Simulation summary

Task: estimate the DFT-HSE06 result for monoclinic Cd2Na2PoO6 [C2/m, #12].
Answer: calculated bandgap energy 2.2 eV

Q: What does DFT-r2SCAN give for triclinic La2SiO4CN2 [P-1, #2]?
A: The electron polaron coupling constant α is 9.47, the Fröhlich electron-phonon coupling parameter for holes is 5.11, the hole polaron binding energy is 287 meV and the mean energy of the longitudinal polar phonons is 53 meV.

Q: What does DFT-r2SCAN give for Ti2Cu3Si [P63/mmc]?
A: The position of the reflectivity dip is 500 nm and the R at the reflectance dip is 51 %.

Q: What does DD-r2SCANH give for C7H9NO2S [P1]?
A: The calculated smallest direct gap is 6.981 eV.